{"formula": "tetragonal Ca3In2N3", "sg": "I4/mmm", "xc": "r2SCAN+rVV10", "cell volume V [Å³]": 279.0, "number of atoms in the cell": 16}
{"formula": "monoclinic Au3SbSn2", "sg": "C2/c", "xc": "r2SCAN meta-GGA", "conventional cell volume (24 atoms) [Å³]": 606.5, "volume per atom [Å³]": 25.27}
{"formula": "rhombohedral BiPSiZn", "sg": "R3m", "xc": "DFT (PBE)", "volume of the conventional unit cell (hexagonal axes) [Å³]": 301.9, "number of formula units Z": 3, "volume per atom [Å³]": 25.16}
{"formula": "cubic O4SZn", "sg": "F-43m", "xc": "MACE-MPA-0+D3(BJ) (machine-learned potential)", "cell volume (24 atoms) [Å³]": 488.7}
{"formula": "Nd3AgSiS7", "sg": "P63", "xc": "r2SCAN+rVV10", "unit cell volume (Z = 2) [Å³]": 524.4}
{"formula": "monoclinic ClN2Na2", "sg": "C2/m", "xc": "vdW-DF3-opt2", "unit cell volume [Å³]": 167.9, "number of atoms in the cell": 10}
{"formula": "cubic CP3Ta4", "sg": "Pm-3m", "xc": "DFT-LDA", "unit cell volume [Å³]": 114.7, "number of formula units Z": 1}
{"formula": "monoclinic Ag4InSn", "sg": "C2/m", "xc": "r2SCAN meta-GGA", "conventional cell volume [Å³]": 234.1, "number of formula units Z": 2}